Simulation summary

Ba4Be4Si19 in I-43m | HSE06 | B (HSE06): 79 GPa | shear modulus (HSE06): 69 GPa | elastic modulus E at the HSE06 level: 160 GPa
BeSiN<sub>2</sub> in P-4m2, no. 115 | HSE06 | B (HSE06): 251 GPa | shear modulus (HSE06): 193 GPa | elastic modulus E at the HSE06 level: 462 GPa